First-principles data

compound & functional & result \\
\hline
AgInSe₂(101) (I4̄2d)/TlCl(110) (Pm3̄m) heterointerface & r²SCAN+rVV10 with HSE06 band edges & Ev(film) - Ev(substrate) 0.99 eV \\
SiO₂(001) (I4̄2d)/AlN(101̄0) (P6₃mc) heterointerface & r²SCAN+rVV10 with HSE06 band edges & Ev(film) - Ev(substrate) -1.05 eV; Ec(film) - Ec(substrate) 1.13 eV \\